Computed values

[r2SCAN+rVV10, an upper bound] thallium calcium chloride (TlCaCl3) in Pnma, orthorhombic: ferroelectric double-well depth = 0.0 meV/atom, ferroelectric switching barrier = 0.0 meV/atom
[r2SCAN] V2WRuP4 in P21, monoclinic: ρ = 7.77 g/cm³, crystal binding energy relative to isolated atoms = 5.32 eV per atom, N(EF) = 0.475 per eV per atom
[r2SCAN] PdIn in Pm-3m, cubic: e-ph resistivity at 300 K (I ∥ ab) = 10.29 micro-ohm cm, phonon-limited resistivity along the c axis at 300 K = 10.25 micro-ohm cm, electron-phonon mass enhancement parameter λ = 0.477, 300 K electron mean free path = 9.753 nm
[r2SCAN] ThTi2N4 in Fd-3m: ρ = 7.00 g/cm³, decomposition energy (negative if stable) = 200 meV/atom, crystal binding energy relative to isolated atoms = 6.48 eV per atom
[r2SCAN+U] LiVF3 in Cmc21, orthorhombic: total magnetic moment per atom = 0.00 μB/atom
[r2SCAN] C14 SrMg2 in P63/mmc: ρ = 2.40 g/cm³, decomposition energy (negative if stable) = -40 meV/atom, crystal binding energy relative to isolated atoms = 1.85 eV per atom, N(EF) = 0.67 per eV per atom
[PBE] Cs3CuF6 in C2/m: calculated smallest direct band-gap energy Eg,dir = 1.37 eV
[PBEsol] niobium carbide (NbC) in P-6m2, hexagonal, on the lattice of WC: average nearest-neighbour interatomic distance = 2.191 Å, average distance from the Nb site to its 6 nearest neighbors = 2.191 Å
[r2SCAN, harmonic] AlRh(BO3)2 in R-3, element: Al: 1D u_rms(Al) at 298 K (r2SCAN) = 0.055 Å
[PBE] Ag2GaBS4 in I-4, tetragonal: calculated smallest direct band-gap energy Eg,dir = 1.62 eV
[PBEsol+U] HfVO4 in P21, monoclinic: total magnetic moment per atom = 0.17 μB/atom
[PBE+D3(BJ)] PtSSe, two-dimensional (2D) nanosheet, two layers, parallel, S over S: interlayer binding energy of the bilayer = 0.564 J m-2
[r2SCAN+rVV10] NaOH·3H2O in P21, monoclinic: ρ = 1.56 g/cm³, decomposition energy (negative if stable) = 9 meV/atom, crystal binding energy relative to isolated atoms = 3.59 eV per atom
[r2SCAN+D4] LuOCl in P4/nmm: total magnetic moment per atom = 0.00 μB/atom
[r2SCAN+rVV10] La2NiOsSi6 in P4mm, tetragonal: ΔHf = -0.68 eV per atom
[PBE0] marcasite iron disulfide in Pnnm, orthorhombic, at 5 GPa (remark: doubtful: the step to a band edge, which was taken from another method's bands, may not hold here): calculated bandgap = 2.83 eV